Calculated properties

r2SCAN with HSE06 band edges run on YSi/diamond (110) interface (remark: this method failed its lab check) finished: n-type Schottky barrier = 4.11 eV, p-type Schottky barrier = 1.19 eV
r2SCAN+rVV10 with HSE06 band edges run on Zr₃AlN (001)/RbLuO₂ (0001) Schottky contact (remark: this method failed a lab check: a barrier's change between two metals on one substrate) finished: n-type Schottky barrier = 4.41 eV, p-type Schottky barrier = 0.75 eV
r2SCAN with HSE06 band edges run on Sm/4H-SiC (0001) interface (remark: this method failed its lab check; 4f levels left out) finished: n-type Schottky barrier = 1.43 eV, p-type Schottky barrier = 1.71 eV
r2SCAN with HSE06 band edges run on TiFe/O-terminated diamond (100) interface (remark: this method failed its lab check) finished: n-type Schottky barrier = 3.24 eV, p-type Schottky barrier = 2.06 eV
r2SCAN+rVV10 with HSE06 band edges run on Pnma NiGe(101) on Pm-3m LaAlO3(110) (remark: this method failed a lab check: a barrier's change between two metals on one substrate) finished: n-type Schottky barrier = 1.60 eV, p-type Schottky barrier = 3.26 eV
r2SCAN with HSE06 band edges run on Ni₃Si/3C-SiC (100) interface (remark: this method failed its lab check) finished: n-type Schottky barrier = 0.54 eV, p-type Schottky barrier = 1.68 eV
r2SCAN+rVV10 with HSE06 band edges run on NiSi₂ (110)/AlGaN₂ (100) [wurtzite (11-20)] Schottky contact (remark: this method failed a lab check: a barrier's change between two metals on one substrate) finished: n-type Schottky barrier = 1.43 eV, p-type Schottky barrier = 2.96 eV
r2SCAN with HSE06 band edges run on Ti₅Ge₃/SiGe (110) interface finished: n-type Schottky barrier = 0.44 eV, p-type Schottky barrier = 0.59 eV
r2SCAN+rVV10 with HSE06 band edges run on 1L MoSi₂N₄ on a Sn (101) electrode (remark: this method failed a lab check: a barrier's change between two contacts, against spectra) finished: n-type Schottky barrier = 0.454 eV, p-type Schottky barrier = 1.92 eV
r2SCAN+rVV10 with HSE06 band edges run on Mg₂SiO₄ (100) (olivine structure)–Pt (001) interface finished: n-type Schottky barrier = 4.18 eV
r2SCAN+rVV10 with HSE06 band edges run on Pd₅B₂ (111̄)/tetragonal BaTiO₃ (100) Schottky contact (remark: this method failed a lab check: a barrier's change between two metals on one substrate) finished: n-type Schottky barrier = 0.39 eV, p-type Schottky barrier = 2.90 eV
r2SCAN+rVV10 with HSE06 band edges run on Fm-3m Rh(111) on R-3m KNdTe2(10-14), fit 3 (remark: this method failed a lab check: a barrier's change between two metals on one substrate; 4f levels left out) finished: n-type Schottky barrier = 0.561 eV, p-type Schottky barrier = 1.03 eV
r2SCAN+rVV10 with HSE06 band edges run on Sc₅Si₃ (0001)/AlN (101̄0) Schottky contact (remark: this method failed a lab check: a barrier's change between two metals on one substrate) finished: n-type Schottky barrier = 2.15 eV, p-type Schottky barrier = 3.49 eV
r2SCAN+rVV10 with HSE06 band edges run on CuSe₂ (010)/HgCdO₂ (010) Schottky contact (remark: this method failed a lab check: a barrier's change between two metals on one substrate) finished: n-type Schottky barrier = 0.64 eV, p-type Schottky barrier = 1.21 eV
r2SCAN with HSE06 band edges run on Cr₃Si/F-terminated diamond (111) interface (remark: this method failed its lab check) finished: n-type Schottky barrier = 0.51 eV, p-type Schottky barrier = 4.78 eV
r2SCAN+rVV10 with HSE06 band edges run on Mo₂N (001)/CdZnTe₂ (001) [zincblende (100)] Schottky contact, fit 3 (remark: this method failed a lab check: a barrier's change between two metals on one substrate) finished: n-type Schottky barrier = 0.687 eV, p-type Schottky barrier = 0.843 eV